Q: What does HSE06+D3 give for a 2D sheet of CuC2NH2Br in P-1, no. 2 (2 layers)?
A: The cleavage energy is 0.26 J/m².